DFT results

C12H11F3N6 (P-1); r²SCAN + spin-orbit coupling; valence spin splitting: 0.00 meV; valence spin splitting coefficient α: 0.00 eV Å; conduction spin splitting: 0.00 meV; conduction spin splitting coefficient α: 0.00 eV Å
GaFeMnO4 (Imma); r²SCAN+U; formation energy: -1.99 eV per atom
CrB-type niobium monoboride (Cmcm); HSE06 + spin-orbit coupling; undoped Seebeck coefficient (c, 300 K): -8 μV/K; undoped Seebeck coefficient (c, 600 K): -17 μV/K; undoped Seebeck coefficient (c, 900 K): -23 μV/K
C14H24Cl12MnN8Nb6 (Fm-3m); r²SCAN+rVV10; isochoric specific heat at 298 K: 0.671 J/(g K)
AlIn2La9 (P4/mmm); r2SCAN; resistivity times mean free path along worst axis: 16.4 ×10⁻¹⁶ Ω m²; spin polarisation of current: -1 %
Ga4K2O7 (10-10) (P-31m); r²SCAN+rVV10; surface semilocal electron affinity: 1.60 eV; surface semilocal ionisation energy: 5.42 eV
Cu2GeS3 (copper germanium sulfide) (Imm2); r2SCAN; energy of the cheapest swap of two unlike atoms: 1.58 eV
AgTmTe2 (P-421m), CB electrons; HSE06; highest power factor over relaxation time (with a coefficient of at least 100 microvolt per K, 300 K): 9.5 ×10¹⁰ W/(m K² s); highest power factor over relaxation time (with a coefficient of at least 100 microvolt per K, 600 K): 30 ×10¹⁰ W/(m K² s)
ThSeF2 (Pmmn), with the lattice vectors of ThSF2; HSE06; computed smallest direct gap: 3.490 eV
Cr8O21 (P-1), gap: own, wavelength: 612, thickness: 500; r²SCAN with independent particles and r²SCAN's gap; spread of the onset of absorption between polarisations: 0.39 eV; absorption coefficient at 612 nm: 17.23 per μm; limiting solar efficiency of a film 500 nm thick: 29.8 %; electronic permittivity by independent particles: 6.42
AlZn4TlLi2S8 (P-42m); r²SCAN+rVV10; bulk modulus: 62 GPa
PbVO3 (P4mm); HSE06; sizes of the largest moments within atomic spheres (V): 0.71 μB
RhMn (Pm-3m), magnetic ordering: 120° spiral; PBEsol; density of states within about 0.4 eV of the Fermi level: 0.971 states/eV per atom; largest spin moment on one atom: 3.392 μB; energy relative to the parallel start: 2.996 meV per Mn atom; vs measured: RhMn (tetragonal CuAu (L1_0) type, P4/mmm): ordered moment = 2.3 μB (for Mn, 77 K, neutron diffraction)
C2H6O6S2Zn (Cc); r²SCAN+rVV10; energy above hull: 247 meV/atom; cohesive energy: 4.00 eV/atom; density: 2.47 g/cm³
CaSrSe2 (P4/nmm), Mn dopant on a Ca site (MnCa); HSE06; transition level above valence band (+1/0): 0.10 eV; transition level below conduction band (+1/0): 2.89 eV
Sn2Be2As3P (C2), Be monovacancy (VBe); r²SCAN with HSE06 band edges (remark: further charges may be stable); unpaired electrons (charge +2): 0.00; unpaired electrons (charge +1): 1; unpaired electrons (charge 0): 0.00; unpaired electrons (charge -2): 0.00
Ge5SSe3Te (I4mm); SOGGA; volume: 21.7 Å³ per atom
LaMn2PN (Cmcm); r2SCAN; nearest neighbours (Mn–N): 1.93 Å; nearest neighbours (Mn–P): 2.48 Å; nearest neighbours (La–N): 2.65 Å
Ag4Zn5 (I4/mmm); r2SCAN; interband ε2 (3 eV): 9.2; interband ε2 (5 eV): 3.1
Cu2In2SiS6 (Cc); r2SCAN; electrons per atom (filled shells, Cu 3d): 9.8; band centre from the valence band top (filled shells, Cu 3d): -1.23 eV; electrons per atom (filled shells, In 5s): 1.0; band centre from the valence band top (filled shells, In 5s): -6.72 eV; electrons per atom (filled shells, In 5p): 1.5; electrons per atom (filled shells, Si 3p): 2.2
Cr4MnMgO8 (F-43m); r²SCAN+U; lowest optical vibration at Γ: 194 cm⁻¹
AlZnON (Pca21), T = 300 K; r2SCAN; lattice thermal conductivity (a): 20 W/(m K); lattice thermal conductivity (b): 13 W/(m K); lattice thermal conductivity (c): 26 W/(m K)
Pd2YCaP2 (P-3m1); r2SCAN; field gradient Vzz (Ca): -0.78 ×10²¹ V/m²; field gradient's asymmetry (Ca): 0.00; quadrupole coupling size (Ca): 0.772 MHz; highest NQR line (Ca): 0.165 MHz; field gradient Vzz (Y): -0.41 ×10²¹ V/m²; field gradient's asymmetry (Y): 0.00
Na2TeBr4I2 (C2/m); r2SCAN; hole mass (harmonic mean over directions): 3.431 m_e